Calculated properties

According to r2SCAN, Hf3NiGa2Al3 (space group P-62m) has a L* value of 78, a CIE a* of -1, a CIELAB b* (+ yellow, − blue) of 0.00 and a chroma (C*<sub>ab</sub>) of 1.

According to r2SCAN, the Sc-Au-Al compound ScAu<sub>2</sub>Al<sub>2</sub> (space group P4/nmm) has a L* value of 76, a CIE a* of 1, a CIELAB b* (+ yellow, − blue) of -2 and a chroma (C*<sub>ab</sub>) of 2.

According to r2SCAN, CrFe2Ni (space group Cmm2) has a L* value of 83, a CIE a* of 1, a CIELAB b* (+ yellow, − blue) of 1 and a chroma (C*<sub>ab</sub>) of 1.

At the r2SCAN level, the Pd-Cu-Ag compound Pd<sub>2</sub>Cu<sub>3</sub>Ag (space group P4/mmm) shows a L* value of 83, a CIE a* of 0.00, a CIELAB b* (+ yellow, − blue) of 6 and a chroma (C*<sub>ab</sub>) of 6.

At the r2SCAN level, SrCaLa2Ni (space group P4/mmm) shows a L* value of 81, a CIE a* of 1, a CIELAB b* (+ yellow, − blue) of 6 and a chroma (C*<sub>ab</sub>) of 6.

According to r2SCAN, the V-Pd-Al compound VPd<sub>4</sub>Al (space group P4/mmm) has a L* value of 82, a CIE a* of 1, a CIELAB b* (+ yellow, − blue) of 4 and a chroma (C*<sub>ab</sub>) of 4.

According to r2SCAN, the Ca-Pd-Pt compound CaPd<sub>4</sub>Pt<sub>2</sub> (space group I4/mmm) has a L* value of 80, a CIE a* of 1, a CIELAB b* (+ yellow, − blue) of 4 and a chroma (C*<sub>ab</sub>) of 4.

At the r2SCAN level, the Ni-Cu-Zn compound Ni<sub>2</sub>CuZn<sub>3</sub> (space group P4/mmm) shows a L* value of 81, a CIE a* of 1, a CIELAB b* (+ yellow, − blue) of 17 and a chroma (C*<sub>ab</sub>) of 17.

At the r2SCAN level, the Zr-Ni-Rh compound Zr<sub>5</sub>Ni<sub>2</sub>Rh (space group I4/mcm) shows a L* value of 79, a CIE a* of 2, a CIELAB b* (+ yellow, − blue) of 2 and a chroma (C*<sub>ab</sub>) of 3.

At the r2SCAN level, Y<sub>2</sub>FeRh<sub>2</sub>Ir<sub>2</sub>B<sub>4</sub> (space group Fmmm) shows a L* value of 78, a CIE a* of -3, a CIELAB b* (+ yellow, − blue) of 3 and a chroma (C*<sub>ab</sub>) of 4.

According to r2SCAN, MnFeN2 (space group R3m) has a L* value of 73, a CIE a* of 3, a CIELAB b* (+ yellow, − blue) of 1 and a chroma (C*<sub>ab</sub>) of 4.

At the r2SCAN level, the Mn-Ni-Zn compound Mn<sub>2</sub>Ni<sub>4</sub>Zn<sub>3</sub> (space group P-3m1) shows a L* value of 77, a CIE a* of 1, a CIELAB b* (+ yellow, − blue) of 5 and a chroma (C*<sub>ab</sub>) of 5.

At the r2SCAN level, the Hf-Ni-Sn compound HfNi<sub>2</sub>Sn<sub>2</sub> (space group P4/nmm) shows a L* value of 79, a CIE a* of -2, a CIELAB b* (+ yellow, − blue) of 5 and a chroma (C*<sub>ab</sub>) of 5.

According to r2SCAN, the Pt-Cu-Zn compound PtCuZn<sub>4</sub> (space group C2/m) has a L* value of 83, a CIE a* of 1, a CIELAB b* (+ yellow, − blue) of 6 and a chroma (C*<sub>ab</sub>) of 6.

According to r2SCAN, Sr2CuAgN (space group P4/mmm) has a L* value of 70, a CIE a* of -3, a CIELAB b* (+ yellow, − blue) of -2 and a chroma (C*<sub>ab</sub>) of 4.

At the r2SCAN level, La2IrPdAg (space group P4/nmm) shows a L* value of 76, a CIE a* of 1, a CIELAB b* (+ yellow, − blue) of 1 and a chroma (C*<sub>ab</sub>) of 2.

At the r2SCAN+rVV10 level, La<sub>4</sub>ScTe<sub>5</sub> (lanthanum scandium telluride) (space group R-3m) shows a L* value of 50, a CIE a* of 9, a CIELAB b* (+ yellow, − blue) of 10 and a chroma (C*<sub>ab</sub>) of 13.

At the r2SCAN level, Ti<sub>3</sub>SbN (space group Cmcm) shows a L* value of 75, a CIE a* of 0.00, a CIELAB b* (+ yellow, − blue) of 4 and a chroma (C*<sub>ab</sub>) of 4.

According to r2SCAN, the Hf-Ru-Cu compound Hf<sub>3</sub>Ru<sub>2</sub>Cu (space group P4/mmm) has a L* value of 76, a CIE a* of -1, a CIELAB b* (+ yellow, − blue) of 5 and a chroma (C*<sub>ab</sub>) of 5.

At the r2SCAN+rVV10 level, tin ditelluride (SnTe<sub>2</sub>) (space group I4/mmm) shows a L* value of 83, a CIE a* of -2, a CIELAB b* (+ yellow, − blue) of -1 and a chroma (C*<sub>ab</sub>) of 2.

According to r2SCAN, Sr<sub>2</sub>Ir<sub>4</sub>Sn<sub>3</sub>Sb (strontium iridium tin antimonide) (space group P-4m2) has a L* value of 78, a CIE a* of 2, a CIELAB b* (+ yellow, − blue) of 10 and a chroma (C*<sub>ab</sub>) of 11.

At the r2SCAN level, VMn2Ru3 (space group P4/mmm) shows a L* value of 84, a CIE a* of -2, a CIELAB b* (+ yellow, − blue) of 0.00 and a chroma (C*<sub>ab</sub>) of 2.

At the r2SCAN level, MoPt14Zn (space group P4/mmm) shows a L* value of 89, a CIE a* of 0.00, a CIELAB b* (+ yellow, − blue) of 2 and a chroma (C*<sub>ab</sub>) of 2.

According to r2SCAN, WMo (space group C2/m) has a L* value of 80, a CIE a* of 1, a CIELAB b* (+ yellow, − blue) of 1 and a chroma (C*<sub>ab</sub>) of 1.

According to r2SCAN, the Ca-Ru-Al compound CaRuAl<sub>11</sub> (space group C2/m) has a L* value of 86, a CIE a* of 1, a CIELAB b* (+ yellow, − blue) of 0.00 and a chroma (C*<sub>ab</sub>) of 1.

At the r2SCAN level, the Y-Ni-Ga compound YNiGa (space group Pnma) shows a L* value of 77, a CIE a* of 3, a CIELAB b* (+ yellow, − blue) of 7 and a chroma (C*<sub>ab</sub>) of 7.

At the r2SCAN level, Ca3Au2Ge (space group Cmmm) shows a L* value of 81, a CIE a* of -2, a CIELAB b* (+ yellow, − blue) of 11 and a chroma (C*<sub>ab</sub>) of 11.

At the r2SCAN level, Sr<sub>2</sub>ZnAl<sub>4</sub>Si<sub>3</sub> (strontium zinc aluminum silicide) (space group P-4m2) shows a L* value of 79, a CIE a* of 0.00, a CIELAB b* (+ yellow, − blue) of -2 and a chroma (C*<sub>ab</sub>) of 2.

According to r2SCAN, SrIrAl<sub>4</sub>Si<sub>2</sub> (strontium iridium aluminum silicide) (space group P4/mmm) has a L* value of 75, a CIE a* of -3, a CIELAB b* (+ yellow, − blue) of 1 and a chroma (C*<sub>ab</sub>) of 3.

According to r2SCAN, Ni<sub>2</sub>ZnSi<sub>2</sub> (nickel zinc silicide) (space group P-3m1) has a L* value of 75, a CIE a* of -2, a CIELAB b* (+ yellow, − blue) of -2 and a chroma (C*<sub>ab</sub>) of 3.

At the r2SCAN level, CsCd2 (space group Imma) shows a L* value of 75, a CIE a* of 0.00, a CIELAB b* (+ yellow, − blue) of -7 and a chroma (C*<sub>ab</sub>) of 7.

At the r2SCAN level, the Ba-Cu-Sn compound BaCuSn<sub>2</sub> (space group Cmcm) shows a L* value of 77, a CIE a* of 2, a CIELAB b* (+ yellow, − blue) of -4 and a chroma (C*<sub>ab</sub>) of 5.